[r2SCAN+rVV10] tetragonal CuInS2 (110)/monoclinic SrNb2O6 (010) interface: W_sep = 0.54 J/m^2, shortest interatomic distance across the interface = 2.19 Å, interface dipole = 1.24 eV
[rVV10] AuO2Sr in C2/m: formation energy = -1.74 eV atom⁻¹
[r2SCAN] Al7CrO12(0001) surface in R-3: surface ionisation energy = 5.05 eV
[r2SCAN] Co6SiV in P4/mmm: bare conduction-electron plasma energy Ep = 3.88 eV, lowest unscreened intraband plasma energy over electric-field directions = 3.59 eV, lowest plasmon energy = 17.24 eV, plasmonic figure of merit −ε′/ε″ at 633 nm = 0.19, solar absorptance of an opaque sample = 36 %, fraction of daylight transmitted by a 10-nm-thick film = 14 %
[r2SCAN] O3RuSr(31-2) surface in C2/m, top layer O3RuSr, then O3RuSr: mean in-plane tensile surface stress = 1.2 N/m
[r2SCAN with HSE06 band edges] La2O7Si2 in P1, Va(O), site 1a at 0.64 0.04 0.01, in the growth that favours it most (remark: further charges may be stable): formation energy at the VBM for charge state +2 = -5.62 eV, formation energy at the VBM for charge state +1 = -1.82 eV, formation energy at the VBM for charge state 0 = 1.42 eV
[r2SCAN] BaGa2IrZn(101) surface in P4/mmm, top layer half a plane of ZnGa, then BaIrGa: specific surface energy = 1.05 J/m^2
[PET-OMat-S (machine-learned potential)] Pb4Se7Zn3 in R3m: atomic volume = 27.3 Å³/atom
[HSE06] AgGa4InSSe4Te3 in Cm: atomic volume = 28.0 Å³/atom
[r2SCAN] SrMnCuAs2 in I-4m2: volume magnetization μ0M = 0.45 T, Fermi-level spin polarization = 100 %
[r2SCAN] BBa3O7P in P6_3mc: K/μ = 2.44, longitudinal sound velocity = 4.71 km/s, transverse sound velocity = 2.43 km/s, average elastic wave velocity vm = 2.72 km/s, Debye temperature = 320 K, theoretical minimum κL = 0.83 W/m-K
[HSE06] Bi16O25 in I-42m: highest O on-site moment magnitude within atom-centered spheres = 0.61 μB
[r2SCAN] IrSi3Y2 in Fmmm (remark: metallic, and in good metals electrons carry most of the heat): K/μ = 1.58, longitudinal sound velocity = 5.79 km/s, transverse sound velocity = 3.40 km/s, average elastic wave velocity vm = 3.76 km/s, Debye temperature = 417 K, theoretical minimum κL = 0.97 W/m-K
[r2SCAN] Au2BiPd6 in C2/m: Drude plasma energy ħΩ_p = 3.52 eV, root-mean-square Fermi velocity = 4.18 ×10⁵ m/s, bulk resistivity × electron mean free path = 18.6 ×10⁻¹⁶ Ω m², lowest Drude plasma frequency = 3.23 eV, largest principal value of ωp = 3.90 eV, resistivity–mean free path product along the best axis = 15.7 ×10⁻¹⁶ Ω m²
[r2SCAN+rVV10] orthorhombic WP2 (021)/tetragonal CuMnAs (100) interface: W_sep = 1.68 J/m^2, shortest interatomic distance across the interface = 2.27 Å, Φ(film) − Φ(substrate) = 0.84 eV
[r2SCAN] Al4Co5Mn in P4/mmm: DOS at the Fermi level = 0.26 per eV per atom